r²SCAN+rVV10 predicts that Fm-3m LaP(100) on Fd-3m Lu2Ti2O7(100) has a work of separation of 0.80 J/m², a shortest distance across of 2.20 Å and an interface dipole of -0.16 eV.